r2SCAN+U predicts that ZnCr3(SO4)6 (R3) has a volume of the unit cell (hexagonal axes, 102 atoms) of 1273 Å³ and a volume per atom of 12.48 Å³. GGA-PBEsol predicts that B2 IrAl (Pm-3m) has a volume of the unit cell of 26.74 Å³ and a number of formula units Z of 1. r2SCAN+rVV10 gives K2ZnSiSe4 (I-42m) a conventional cell volume (16 atoms) of 403.0 Å³. PBE+D3(BJ) gives ScSbSe2Te (R3m) a unit-cell volume (hexagonal axes, Z = 3) of 392.2 Å³ and a volume per atom of 26.14 Å³. MS2 predicts that InBi (F-43m) has a unit cell volume (8 atoms) of 300.4 Å³. r²SCAN gives ScNbNi6 (Pmm2) a volume of the conventional unit cell (Z = 1) of 98.08 Å³. r²SCAN predicts that cubic TiC has a volume of the unit cell of 81.04 Å³ and a number of atoms in the cell of 8. GGA-PBEsol predicts that Rb2MgCdAs2 (P-4m2) has a unit cell volume of 170.0 Å³, a number of formula units Z of 1 and a volume per atom of 28.33 Å³.